Task: estimate the r2SCAN result for Co2Sn3S3 (R-3).
Answer: bulk over shear modulus 1.45, longitudinal sound speed 5.51 km/s, transverse sound speed 3.30 km/s, mean sound speed 3.65 km/s, Debye temperature 408 K and minimum lattice thermal conductivity 0.95 W/(m K)

Q: What does r²SCAN+rVV10 give for BaLaCuSe2S (Cmcm)?
A: The bulk over shear modulus is 1.82, the longitudinal sound speed is 4.03 km/s, the transverse sound speed is 2.27 km/s, the mean sound speed is 2.53 km/s, the Debye temperature is 253 K and the minimum lattice thermal conductivity is 0.54 W/(m K).